Task: estimate the LDA result for IrSe2 in Pa-3.
Answer: volume of the unit cell 212.6 Å³ and number of atoms in the cell 12

Task: estimate the r²SCAN result for Ta5W4 in I4/mmm.
Answer: volume of the unit cell 305.6 Å³ and number of atoms in the cell 18

Task: estimate the r²SCANh result for NaCuSe in P4/nmm.
Answer: volume of the unit cell (6 atoms) 112.1 Å³

Task: estimate the GGA-PBEsol result for gamma-lithium phosphate.
Answer: volume of the unit cell (32 atoms) 314.5 Å³

Q: What does GGA-PBEsol give for LaPtIn in P$\bar{6}$2m?
A: The volume of the unit cell (Z = 3) is 208.6 Å³.

Task: estimate the vdW-DF-cx result for LaGe2TaO8 in I-4m2.
Answer: volume of the unit cell (24 atoms) 308.5 Å³

Task: estimate the r²SCAN result for ordered Sn$_{0.25}$Si$_{0.75}$ in R$\bar{3}$m.
Answer: volume of the unit cell (hexagonal axes) 564.2 Å³ and number of atoms in the cell 24

Task: estimate the MACE-MPA-0 (machine-learned potential) result for Zr$_{4}$V$_{8}$W$_{4}$CN$_{7}$ in Fmm2.
Answer: volume of the unit cell 1157 Å³, number of atoms in the cell 96 and volume per atom 12.06 Å³

Q: What does SevenNet-l3i5 (machine-learned potential) give for CaLa2O4 in Cmcm?
A: The volume of the unit cell is 469.8 Å³ and the number of formula units Z is 4.

Q: What does GGA-PBEsol give for PbCd$_{2}$SnTe$_{4}$ in Pmmm?
A: The volume of the unit cell is 236.4 Å³ and the number of atoms in the cell is 8.

Q: What does r²SCAN give for CoAl$_{5}$ in P2/m?
A: The volume of the unit cell is 85.51 Å³ and the number of formula units Z is 1.

Task: estimate the r²SCAN result for Sc$_{4}$As$_{3}$S in Cmmm.
Answer: volume of the unit cell (Z = 2) 317.3 Å³